Calculated properties

* MgLaAgSiGe (C2221, orthorhombic): SevenNet-0 (machine-learned potential) unit cell volume (Z = 4) 421.2 Å³
* CoRuCu (P3m1, trigonal): GGA-PBEsol cell volume (3 atoms) 35.77 Å³
* ordered Cd0.25Hg0.75I2 (P-42m, tetragonal): PET-OMat-S+D3(BJ) (machine-learned potential) unit cell volume (12 atoms) 482.0 Å³
* Cu6BiSbSe8 (Amm2, orthorhombic): PET-OMAD-S (machine-learned potential) cell volume 720.8 Å³, number of atoms in the cell 32, volume per atom 22.52 Å³
* Li9NS3 (Pm-3m, cubic): AM05 cell volume (Z = 1) 165.7 Å³, volume per atom 12.75 Å³
* Mg2OsH6 (R-3): r²SCANh unit-cell volume (hexagonal axes, Z = 3) 219.2 Å³, volume per atom 8.120 Å³
* Fe3Ag (Pm-3m, cubic): r2SCAN meta-GGA cell volume V (4 atoms) 53.72 Å³
* VRe2 (I4/mmm, tetragonal): r2SCAN meta-GGA cell volume V 84.68 Å³, number of formula units Z 2, volume per atom 14.11 Å³
* LaIr2Si2 (I4/mmm, tetragonal): PET-OMat-S (machine-learned potential) cell volume (Z = 2) 177.5 Å³, volume per atom 17.75 Å³
* Li2BeSnS4 (I-4, tetragonal): MACE-MPA-0 (machine-learned potential) unit cell volume (16 atoms) 319.0 Å³
* Mn4SnC2As (P-6m2, hexagonal): HSEsol (remark: not the ground state; doubtful) unit cell volume 105.4 Å³, number of atoms in the cell 8, volume per atom 13.18 Å³
* GdIrSn (Pnma, orthorhombic): PBE+U volume of the conventional unit cell (Z = 4) 263.6 Å³
* U5IrBi3 (P63/mcm, hexagonal): GGA-PBE volume of the conventional unit cell 474.5 Å³, number of formula units Z 2, volume per atom 26.36 Å³
* MnV2O4 (Fd-3m, cubic): r2SCAN meta-GGA unit-cell volume 604.8 Å³, number of formula units Z 8, volume per atom 10.80 Å³
* RaCa2Bi2 (Cmc21, orthorhombic): r²SCAN+rVV10 cell volume (Z = 4) 769.0 Å³, volume per atom 38.45 Å³
* wurtzite zinc telluride (P63mc, hexagonal): AM05 volume of the conventional unit cell (Z = 2) 113.0 Å³, volume per atom 28.24 Å³
* GaN5O14 (I-4, tetragonal): PET-OMat-S+D3(BJ) (machine-learned potential) conventional cell volume 536.1 Å³, number of atoms in the cell 40
* C15H14F2N2Si (P-1, triclinic): r²SCAN+rVV10 unit cell volume 643.3 Å³, number of formula units Z 2
* Ta7Mo (P4/mmm, tetragonal): MS-B86bl unit cell volume (8 atoms) 139.5 Å³, volume per atom 17.44 Å³
* CuGaS2 (copper gallium sulfide) (R-3m, rhombohedral): GGA-PBEsol cell volume (hexagonal axes, 12 atoms) 227.4 Å³
* In2WN4 (Fd-3m, cubic): r2SCAN meta-GGA unit cell volume 718.5 Å³, number of formula units Z 8
* PbGeO4 (I41/a, tetragonal): r2SCAN meta-GGA volume of the conventional unit cell (24 atoms) 271.2 Å³, volume per atom 11.30 Å³
* Sr4CoAu (P4/mmm, tetragonal): HSE06 hybrid DFT unit cell volume (Z = 1) 238.5 Å³
* zinc-blende gallium phosphide (F-43m, cubic): revPBE cell volume V (Z = 4) 173.2 Å³
* Ni4Be3Si3 (Pm, monoclinic): GGA-PBEsol cell volume (10 atoms) 108.1 Å³
* Ga2GeO5 (P-1, triclinic): r2SCAN meta-GGA cell volume (32 atoms) 337.6 Å³
* YNi7O12 (Im-3): r2SCAN meta-GGA unit-cell volume (Z = 2) 365.2 Å³
* ZnAl3 (Cmmm, orthorhombic): r²SCAN+SOC volume of the conventional unit cell 125.1 Å³, number of formula units Z 2
* rutile hafnium oxide: WC volume of the unit cell (Z = 2) 75.25 Å³
* Pt3S3Te2Se (Cm): rVV10 unit cell volume (18 atoms) 406.8 Å³
* Pd3Te4 (C2/m): optB86b-vdW unit-cell volume (14 atoms) 327.2 Å³
* LiCa4Ga3N6 (Im-3m): GGA-PBEsol volume of the conventional unit cell 437.6 Å³, number of atoms in the cell 28